* antiperovskite Sr3SnO (space group Pm-3m): HSE06 + spin-orbit coupling undoped electrical conductivity over relaxation time at 300 K 0.91 ×10¹⁸ per Ω m s, undoped electrical conductivity over relaxation time at 600 K 2.2 ×10¹⁸ per Ω m s, undoped electrical conductivity over relaxation time at 900 K 4.0 ×10¹⁸ per Ω m s
* Nb$_3$Ru$_5$B$_2$ (space group #127): r2SCAN + spin-orbit coupling (remark: The undoped crystal's own electrons and holes change the coefficient by 10 μV/K or more up to 10²¹ per cm³ at 300 K, up to 10²¹ at 600 K and up to 10²¹ at 900 K, and the second set's often at heavier doping and lower temperature too. Those values hang on the overlap, and on giving electrons and holes the same relaxation time. r2SCAN can close a real gap) undoped electrical conductivity over relaxation time at 300 K 150 ×10¹⁸ per Ω m s, undoped electrical conductivity over relaxation time at 600 K 150 ×10¹⁸ per Ω m s, undoped electrical conductivity over relaxation time at 900 K 150 ×10¹⁸ per Ω m s
* K2NaInAs2 (space group Ibam): r2SCAN + spin-orbit coupling (remark: The undoped crystal's own electrons and holes change the coefficient by 10 μV/K or more up to 10¹⁸ per cm³ at 900 K, and the second set's often at heavier doping and lower temperature too. Those values hang on the gap, and on giving electrons and holes the same relaxation time. r2SCAN usually makes a gap too narrow. HSE06 gives these bands a gap of 1.37 eV) intrinsic a-axis conductivity normalised by the relaxation time τ at 900 K 0.0054 ×10¹⁸ per Ω m s, intrinsic b-axis conductivity per unit relaxation time (σ$_b$/τ) at T = 900 K 0.0046 ×10¹⁸ per Ω m s, conductivity-to-relaxation-time ratio (undoped, c direction, 900 K) 0.0057 ×10¹⁸ per Ω m s
* YbMgNiH4 (space group P213): r2SCAN + spin-orbit coupling (remark: The undoped crystal's own electrons and holes change the coefficient by 10 μV/K or more up to 10²⁰ per cm³ at 300 K, up to 10²¹ at 600 K and up to 10²¹ at 900 K, and the second set's often at heavier doping and lower temperature too. Those values, of which some even have their sign reversed, hang on the gap, and on giving electrons and holes the same relaxation time. r2SCAN usually makes a gap too narrow. HSE06 gives these bands a gap of 1.86 eV; The holes are so heavy that they may hop rather than move in bands, which the calculation assumes) undoped electrical conductivity over relaxation time at 300 K 0.026 ×10¹⁸ per Ω m s, undoped electrical conductivity over relaxation time at 600 K 2.1 ×10¹⁸ per Ω m s, undoped electrical conductivity over relaxation time at 900 K 8.4 ×10¹⁸ per Ω m s
* ZrSe$_3$ (space group #63): r2SCAN + spin-orbit coupling (remark: The undoped crystal's own electrons and holes change the coefficient by 10 μV/K or more up to 10¹⁹ per cm³ at 600 K and up to 10²⁰ at 900 K, and the second set's often at heavier doping and lower temperature too. Those values, of which some even have their sign reversed, hang on the gap, and on giving electrons and holes the same relaxation time. r2SCAN usually makes a gap too narrow) conductivity-to-relaxation-time ratio (undoped, c direction, 300 K) 0.00017 ×10¹⁸ per Ω m s, conductivity-to-relaxation-time ratio (undoped, c direction, 600 K) 0.070 ×10¹⁸ per Ω m s, conductivity-to-relaxation-time ratio (undoped, c direction, 900 K) 0.63 ×10¹⁸ per Ω m s
* Ca$_5$Al$_2$Sb$_6$ (space group #55): HSE06 + spin-orbit coupling conductivity-to-relaxation-time ratio (undoped, c direction, 300 K) 0.00015 ×10¹⁸ per Ω m s, conductivity-to-relaxation-time ratio (undoped, c direction, 600 K) 0.084 ×10¹⁸ per Ω m s, conductivity-to-relaxation-time ratio (undoped, c direction, 900 K) 0.81 ×10¹⁸ per Ω m s
* omeiite (OsAs2) (space group Pnnm): r2SCAN + spin-orbit coupling (remark: The undoped crystal's own electrons and holes change the coefficient by 10 μV/K or more up to 10¹⁸ per cm³ at 600 K and up to 10¹⁹ at 900 K, and the second set's often at heavier doping and lower temperature too. Those values, of which some even have their sign reversed, hang on the gap, and on giving electrons and holes the same relaxation time. r2SCAN usually makes a gap too narrow. HSE06 gives these bands a gap of 1.20 eV) undoped electrical conductivity over relaxation time at 600 K 0.010 ×10¹⁸ per Ω m s, undoped electrical conductivity over relaxation time at 900 K 0.23 ×10¹⁸ per Ω m s
* WMo$_2$Se$_4$S$_2$ (space group #156): HSE06 + spin-orbit coupling intrinsic a-axis conductivity normalised by the relaxation time τ at 600 K 0.00016 ×10¹⁸ per Ω m s, intrinsic a-axis conductivity normalised by the relaxation time τ at 900 K 0.011 ×10¹⁸ per Ω m s
* BiSbTe$_3$ (space group #10): r2SCAN + spin-orbit coupling (remark: The undoped crystal's own electrons and holes change the coefficient by 10 μV/K or more up to 10¹⁹ per cm³ at 300 K, up to 10²⁰ at 600 K and up to 10²⁰ at 900 K, and the second set's often at heavier doping and lower temperature too. Those values hang on the gap, and on giving electrons and holes the same relaxation time. r2SCAN usually makes a gap too narrow. HSE06 gives these bands a gap of 0.12 eV) undoped electrical conductivity over relaxation time along the best-conducting direction at 300 K 0.64 ×10¹⁸ per Ω m s, undoped electrical conductivity over relaxation time along the best-conducting direction at 600 K 4.4 ×10¹⁸ per Ω m s, undoped electrical conductivity over relaxation time along the best-conducting direction at 900 K 9.6 ×10¹⁸ per Ω m s, undoped electrical conductivity over relaxation time along the second principal axis at 300 K 0.60 ×10¹⁸ per Ω m s, undoped electrical conductivity over relaxation time along the second principal axis at 600 K 4.2 ×10¹⁸ per Ω m s, undoped electrical conductivity over relaxation time along the second principal axis at 900 K 9.4 ×10¹⁸ per Ω m s
* Ba$_5$As$_2$OS (space group #36): r2SCAN + spin-orbit coupling (remark: The undoped crystal's own electrons and holes change the coefficient by 10 μV/K or more up to 10¹⁸ per cm³ at 900 K, and the second set's often at heavier doping and lower temperature too. Those values hang on the gap, and on giving electrons and holes the same relaxation time. r2SCAN usually makes a gap too narrow. HSE06 gives these bands a gap of 1.12 eV) intrinsic a-axis conductivity normalised by the relaxation time τ at 600 K 0.0028 ×10¹⁸ per Ω m s, intrinsic a-axis conductivity normalised by the relaxation time τ at 900 K 0.064 ×10¹⁸ per Ω m s, intrinsic b-axis conductivity per unit relaxation time (σ$_b$/τ) at T = 600 K 0.00026 ×10¹⁸ per Ω m s, intrinsic b-axis conductivity per unit relaxation time (σ$_b$/τ) at T = 900 K 0.0054 ×10¹⁸ per Ω m s, conductivity-to-relaxation-time ratio (undoped, c direction, 600 K) 0.0014 ×10¹⁸ per Ω m s, conductivity-to-relaxation-time ratio (undoped, c direction, 900 K) 0.037 ×10¹⁸ per Ω m s
* PtS (space group #84): HSE06 + spin-orbit coupling undoped electrical conductivity over relaxation time at 600 K 8.7e-05 ×10¹⁸ per Ω m s, undoped electrical conductivity over relaxation time at 900 K 0.0081 ×10¹⁸ per Ω m s
* Sr4RhNbO8 (space group Cmmm): r2SCAN + spin-orbit coupling intrinsic a-axis conductivity normalised by the relaxation time τ at 900 K 0.00062 ×10¹⁸ per Ω m s, intrinsic b-axis conductivity per unit relaxation time (σ$_b$/τ) at T = 900 K 1.8e-05 ×10¹⁸ per Ω m s, conductivity-to-relaxation-time ratio (undoped, c direction, 900 K) 0.00061 ×10¹⁸ per Ω m s
* Cu$_2$HgGeSe$_3$S (space group #8): r2SCAN + spin-orbit coupling (remark: The undoped crystal's own electrons and holes change the coefficient by 10 μV/K or more up to 10¹⁹ per cm³ at 300 K, up to 10²⁰ at 600 K and up to 10²⁰ at 900 K, and the second set's often at heavier doping and lower temperature too. Those values, of which some even have their sign reversed, hang on the gap, and on giving electrons and holes the same relaxation time. r2SCAN usually makes a gap too narrow. HSE06 gives these bands a gap of 0.58 eV) undoped electrical conductivity over relaxation time along the best-conducting direction at 300 K 0.55 ×10¹⁸ per Ω m s, undoped electrical conductivity over relaxation time along the best-conducting direction at 600 K 1.7 ×10¹⁸ per Ω m s, undoped electrical conductivity over relaxation time along the best-conducting direction at 900 K 3.6 ×10¹⁸ per Ω m s, undoped electrical conductivity over relaxation time along the second principal axis at 300 K 0.39 ×10¹⁸ per Ω m s, undoped electrical conductivity over relaxation time along the second principal axis at 600 K 1.4 ×10¹⁸ per Ω m s, undoped electrical conductivity over relaxation time along the second principal axis at 900 K 3.3 ×10¹⁸ per Ω m s
* CaWON2 (space group P1): HSE06 + spin-orbit coupling undoped electrical conductivity over relaxation time along the best-conducting direction at 900 K 0.00069 ×10¹⁸ per Ω m s, undoped electrical conductivity over relaxation time along the second principal axis at 900 K 0.00038 ×10¹⁸ per Ω m s, lowest principal conductivity over scattering time at 900 K without doping 0.00026 ×10¹⁸ per Ω m s
* Ba$_2$AuAs (space group #225): HSE06 + spin-orbit coupling undoped electrical conductivity over relaxation time at 600 K 0.0054 ×10¹⁸ per Ω m s, undoped electrical conductivity over relaxation time at 900 K 0.16 ×10¹⁸ per Ω m s
* Cd$_2$GeAs$_4$ (space group #62): r2SCAN + spin-orbit coupling (remark: The undoped crystal's own electrons and holes change the coefficient by 10 μV/K or more up to 10¹⁸ per cm³ at 600 K and up to 10¹⁹ at 900 K, and the second set's often at heavier doping and lower temperature too. Those values, of which some even have their sign reversed, hang on the gap, and on giving electrons and holes the same relaxation time. r2SCAN usually makes a gap too narrow. HSE06 gives these bands a gap of 0.66 eV) conductivity-to-relaxation-time ratio (undoped, c direction, 300 K) 0.0012 ×10¹⁸ per Ω m s, conductivity-to-relaxation-time ratio (undoped, c direction, 600 K) 0.13 ×10¹⁸ per Ω m s, conductivity-to-relaxation-time ratio (undoped, c direction, 900 K) 0.76 ×10¹⁸ per Ω m s
* Ga$_2$GeTe (space group #122): HSE06 + spin-orbit coupling intrinsic a-axis conductivity normalised by the relaxation time τ at 600 K 0.00016 ×10¹⁸ per Ω m s, intrinsic a-axis conductivity normalised by the relaxation time τ at 900 K 0.011 ×10¹⁸ per Ω m s, conductivity-to-relaxation-time ratio (undoped, c direction, 600 K) 0.00015 ×10¹⁸ per Ω m s, conductivity-to-relaxation-time ratio (undoped, c direction, 900 K) 0.0099 ×10¹⁸ per Ω m s
* ordered Mg$_{0.5}$Hg$_{0.5}$Te (space group #160): r2SCAN + spin-orbit coupling (remark: The undoped crystal's own electrons and holes change the coefficient by 10 μV/K or more up to 10¹⁸ per cm³ at 600 K and up to 10¹⁹ at 900 K, and the second set's often at heavier doping and lower temperature too. Those values, of which some even have their sign reversed, hang on the gap, and on giving electrons and holes the same relaxation time. r2SCAN usually makes a gap too narrow. HSE06 gives these bands a gap of 0.74 eV) undoped electrical conductivity over relaxation time at 300 K 0.00028 ×10¹⁸ per Ω m s, undoped electrical conductivity over relaxation time at 600 K 0.047 ×10¹⁸ per Ω m s, undoped electrical conductivity over relaxation time at 900 K 0.33 ×10¹⁸ per Ω m s
* TiP2 (space group Pnma): r2SCAN + spin-orbit coupling (remark: The undoped crystal's own electrons and holes change the coefficient by 10 μV/K or more up to 10²¹ per cm³ at 300 K, up to 10²¹ at 600 K and up to 10²¹ at 900 K, and the second set's often at heavier doping and lower temperature too. Those values, of which some even have their sign reversed, hang on the overlap, and on giving electrons and holes the same relaxation time. r2SCAN can close a real gap) conductivity-to-relaxation-time ratio (undoped, c direction, 300 K) 57 ×10¹⁸ per Ω m s, conductivity-to-relaxation-time ratio (undoped, c direction, 600 K) 57 ×10¹⁸ per Ω m s, conductivity-to-relaxation-time ratio (undoped, c direction, 900 K) 59 ×10¹⁸ per Ω m s
* costibite CoSbS: r2SCAN + spin-orbit coupling (remark: The undoped crystal's own electrons and holes change the coefficient by 10 μV/K or more up to 10²⁰ per cm³ at 300 K, up to 10²⁰ at 600 K and up to 10²⁰ at 900 K, and the second set's often at heavier doping and lower temperature too. Those values, of which some even have their sign reversed, hang on the overlap, and on giving electrons and holes the same relaxation time. r2SCAN can close a real gap. HSE06 gives these bands a gap of 0.58 eV) intrinsic a-axis conductivity normalised by the relaxation time τ at 300 K 4.6 ×10¹⁸ per Ω m s, intrinsic a-axis conductivity normalised by the relaxation time τ at 600 K 9.9 ×10¹⁸ per Ω m s, intrinsic a-axis conductivity normalised by the relaxation time τ at 900 K 17 ×10¹⁸ per Ω m s, intrinsic b-axis conductivity per unit relaxation time (σ$_b$/τ) at T = 300 K 2.3 ×10¹⁸ per Ω m s, intrinsic b-axis conductivity per unit relaxation time (σ$_b$/τ) at T = 600 K 4.5 ×10¹⁸ per Ω m s, intrinsic b-axis conductivity per unit relaxation time (σ$_b$/τ) at T = 900 K 7.3 ×10¹⁸ per Ω m s
* In$_2$AlAs$_3$ (space group #119): HSE06 + spin-orbit coupling undoped electrical conductivity over relaxation time at 600 K 0.00011 ×10¹⁸ per Ω m s, undoped electrical conductivity over relaxation time at 900 K 0.0064 ×10¹⁸ per Ω m s
* CdPo (space group #216): HSE06 + spin-orbit coupling undoped electrical conductivity over relaxation time at 300 K 0.59 ×10¹⁸ per Ω m s, undoped electrical conductivity over relaxation time at 600 K 1.6 ×10¹⁸ per Ω m s, undoped electrical conductivity over relaxation time at 900 K 2.8 ×10¹⁸ per Ω m s
* GeAs$_2$Se$_4$ (space group #166): r2SCAN + spin-orbit coupling (remark: The undoped crystal's own electrons and holes change the coefficient by 10 μV/K or more up to 10¹⁸ per cm³ at 600 K and up to 10¹⁹ at 900 K, and the second set's often at heavier doping and lower temperature too. Those values, of which some even have their sign reversed, hang on the gap, and on giving electrons and holes the same relaxation time. r2SCAN usually makes a gap too narrow. HSE06 gives these bands a gap of 0.75 eV) undoped electrical conductivity over relaxation time at 300 K 6.6e-05 ×10¹⁸ per Ω m s, undoped electrical conductivity over relaxation time at 600 K 0.057 ×10¹⁸ per Ω m s, undoped electrical conductivity over relaxation time at 900 K 0.70 ×10¹⁸ per Ω m s
* SrCd$_2$P$_2$ (space group #164): r2SCAN + spin-orbit coupling undoped electrical conductivity over relaxation time at 600 K 3.6e-05 ×10¹⁸ per Ω m s, undoped electrical conductivity over relaxation time at 900 K 0.0041 ×10¹⁸ per Ω m s
* ordered In$_{0.5}$Al$_{0.5}$Sb (space group #115): r2SCAN + spin-orbit coupling (remark: The undoped crystal's own electrons and holes change the coefficient by 10 μV/K or more up to 10¹⁸ per cm³ at 900 K, and the second set's often at heavier doping and lower temperature too. Those values hang on the gap, and on giving electrons and holes the same relaxation time. r2SCAN usually makes a gap too narrow. HSE06 gives these bands a gap of 1.02 eV) intrinsic a-axis conductivity normalised by the relaxation time τ at 600 K 0.0014 ×10¹⁸ per Ω m s, intrinsic a-axis conductivity normalised by the relaxation time τ at 900 K 0.042 ×10¹⁸ per Ω m s, conductivity-to-relaxation-time ratio (undoped, c direction, 600 K) 0.0013 ×10¹⁸ per Ω m s, conductivity-to-relaxation-time ratio (undoped, c direction, 900 K) 0.039 ×10¹⁸ per Ω m s
* LaZnSn (space group #194): r2SCAN + spin-orbit coupling (remark: The undoped crystal's own electrons and holes change the coefficient by 10 μV/K or more up to 10²⁰ per cm³ at 300 K, up to 10²¹ at 600 K and up to 10²¹ at 900 K, and the second set's often at heavier doping and lower temperature too. Those values, of which some even have their sign reversed, hang on the overlap, and on giving electrons and holes the same relaxation time. r2SCAN can close a real gap. HSE06 gives these bands no gap) undoped electrical conductivity over relaxation time at 300 K 50 ×10¹⁸ per Ω m s, undoped electrical conductivity over relaxation time at 600 K 51 ×10¹⁸ per Ω m s, undoped electrical conductivity over relaxation time at 900 K 53 ×10¹⁸ per Ω m s
* ordered Cd$_{0.5}$Zn$_{0.5}$O (space group #115): HSE06 + spin-orbit coupling intrinsic a-axis conductivity normalised by the relaxation time τ at 900 K 0.0011 ×10¹⁸ per Ω m s, conductivity-to-relaxation-time ratio (undoped, c direction, 900 K) 0.0011 ×10¹⁸ per Ω m s
* Ag$_2$HgGeTe$_4$ (space group #82): r2SCAN + spin-orbit coupling (remark: The undoped crystal's own electrons and holes change the coefficient by 10 μV/K or more up to 10¹⁹ per cm³ at 300 K, up to 10¹⁹ at 600 K and up to 10²⁰ at 900 K, and the second set's often at heavier doping and lower temperature too. Those values, of which some even have their sign reversed, hang on the gap, and on giving electrons and holes the same relaxation time. r2SCAN usually makes a gap too narrow. HSE06 gives these bands a gap of 0.33 eV) undoped electrical conductivity over relaxation time at 300 K 0.41 ×10¹⁸ per Ω m s, undoped electrical conductivity over relaxation time at 600 K 1.1 ×10¹⁸ per Ω m s, undoped electrical conductivity over relaxation time at 900 K 2.4 ×10¹⁸ per Ω m s
* RuBi$_4$I$_2$ (space group #87): r2SCAN + spin-orbit coupling (remark: The undoped crystal's own electrons and holes change the coefficient by 10 μV/K or more up to 10¹⁹ per cm³ at 600 K and up to 10²⁰ at 900 K, and the second set's often at heavier doping and lower temperature too. Those values, of which some even have their sign reversed, hang on the gap, and on giving electrons and holes the same relaxation time. r2SCAN usually makes a gap too narrow. HSE06 gives these bands a gap of 0.83 eV) undoped electrical conductivity over relaxation time at 600 K 0.035 ×10¹⁸ per Ω m s, undoped electrical conductivity over relaxation time at 900 K 0.39 ×10¹⁸ per Ω m s
* NbIrS$_4$ (space group #31): HSE06 + spin-orbit coupling undoped electrical conductivity over relaxation time at 600 K 0.0031 ×10¹⁸ per Ω m s, undoped electrical conductivity over relaxation time at 900 K 0.077 ×10¹⁸ per Ω m s
* ζ-V$_2$O$_5$: r2SCAN + spin-orbit coupling (remark: The holes are so heavy that they may hop rather than move in bands, which the calculation assumes) undoped electrical conductivity over relaxation time along the best-conducting direction at 900 K 0.00049 ×10¹⁸ per Ω m s, undoped electrical conductivity over relaxation time along the second principal axis at 900 K 3.6e-05 ×10¹⁸ per Ω m s, lowest principal conductivity over scattering time at 900 K without doping 2.5e-06 ×10¹⁸ per Ω m s
* HgTe (space group F-43m): r2SCAN + spin-orbit coupling (remark: The undoped crystal's own electrons and holes change the coefficient by 10 μV/K or more up to 10¹⁹ per cm³ at 300 K, up to 10¹⁹ at 600 K and up to 10²⁰ at 900 K, and the second set's often at heavier doping and lower temperature too. Those values, of which some even have their sign reversed, hang on the gap, and on giving electrons and holes the same relaxation time. r2SCAN can close a real gap. HSE06 gives these bands no gap) undoped electrical conductivity over relaxation time at 300 K 0.68 ×10¹⁸ per Ω m s, undoped electrical conductivity over relaxation time at 600 K 1.8 ×10¹⁸ per Ω m s, undoped electrical conductivity over relaxation time at 900 K 3.2 ×10¹⁸ per Ω m s